First-principles data

strontium nickel oxide Sr6Ni5O15 [R32, No. 155]; r2SCAN+U; mean atomic volume V_at (T = 300 K) 12.57 Å3/atom; ρ(300 K) 5.38 g/cc; static-lattice bulk modulus 115 GPa; B(0 K) 112 GPa; B(300 K) 109 GPa; heat capacity C_p at room temperature 517 J/(mol K)
tantalum nitride Ta4N5 [I4/m, No. 87]; r2SCAN meta-GGA; mean atomic volume V_at (T = 300 K) 11.26 Å3/atom; ρ(300 K) 13.01 g/cc; static-lattice bulk modulus 310 GPa; B(0 K) 304 GPa; B(300 K) 300 GPa; heat capacity C_p at room temperature 171.0 J/(mol K)